1. Bi2AuO5 (P4/ncc, no. 130): r2SCAN density of electronic states at ε_F 0.44 per eV per atom
2. RuPd5GeSi2 (Amm2), neutral Pd vacancy (site 1 of 3), 36-atom cell, from the pure elements: PBEsol E_f 1.4 eV